First-principles data

[r2SCAN+rVV10] Cd2InAsS2 in Cmc2_1: cell volume V (Z = 4) = 625.9 Å³, volume per atom = 26.08 Å³
[DFT-HSE06] Ta3C2As in P6_3/mmc: cell volume V (12 atoms) = 154.9 Å³
[SG4] Ba3Sn5 in Cmcm: cell volume V (Z = 4) = 1068 Å³
[HSEsol] K2CuP in Cmcm: cell volume V = 409.0 Å³, number of atoms in the cell = 16
[r2SCAN+rVV10] Al2CuInO5 in P3m1: cell volume V = 94.05 Å³, number of atoms in the cell = 9
[DFT-r2SCAN] BaIn2 in P6/mmm: cell volume V (3 atoms) = 108.9 Å³
[DFT-r2SCAN] Y6ZnAl5 in Cmmm: cell volume V (Z = 2) = 558.7 Å³
[r2SCAN+rVV10] Nb2Mo2Se5Te3 in Pm: cell volume V = 281.5 Å³, number of formula units Z = 1, volume per atom = 23.46 Å³
[r2SCAN+U] CuNiAuO4 in Imma: cell volume V (28 atoms) = 314.4 Å³
[vdW-DF-C09] InGaTe2 in P-6m2: cell volume V = 261.9 Å³, number of atoms in the cell = 8, volume per atom = 32.73 Å³
[DFT-r2SCAN] KRb3CdP2 in R3m: cell volume V (hexagonal axes) = 830.0 Å³, number of formula units Z = 3, volume per atom = 39.52 Å³
[DFT-r2SCAN] Ba4Hf3O10 in I4/mmm: cell volume V (Z = 2) = 526.0 Å³, volume per atom = 15.47 Å³
[PET-OMAD-S (machine-learned potential)] CdMgSSe in R3m: cell volume V (hexagonal axes) = 304.1 Å³, number of atoms in the cell = 12, volume per atom = 25.34 Å³
[DFT-PBEsol] Ru5Rh3 in Amm2: cell volume V (16 atoms) = 214.0 Å³
[DFT-r2SCAN] Tb2RuGe2 in C2/m: cell volume V = 414.4 Å³, number of formula units Z = 4
[PET-OMat-S (machine-learned potential)] InAlBi2 in R-3m: cell volume V (hexagonal axes) = 348.5 Å³, number of formula units Z = 3
[DFT-r2SCAN] YMn12C6 in R-3m: cell volume V (hexagonal axes, 57 atoms) = 581.4 Å³
[r2SCAN+U] NiTiTeO6 in P312: cell volume V (9 atoms) = 98.55 Å³
[r2SCAN+rVV10] H4GeNCl3 in R3: cell volume V (hexagonal axes) = 465.4 Å³, number of atoms in the cell = 27, volume per atom = 17.24 Å³
[LAK] V3Rh in Pm-3n: cell volume V (8 atoms) = 111.2 Å³
[PBE+U] melilite-type Sr2MnGe2O7: cell volume V = 380.2 Å³, number of formula units Z = 2, volume per atom = 15.84 Å³
[DFT-PBEsol] CdHgZnTe3 in Imm2: cell volume V (12 atoms) = 385.9 Å³
[DFT-r2SCAN] CsHClF in Ima2: cell volume V (Z = 4) = 372.3 Å³, volume per atom = 23.27 Å³
[DFT-r2SCAN] SrAg2ZnGa in Imm2: cell volume V = 218.4 Å³, number of atoms in the cell = 10, volume per atom = 21.84 Å³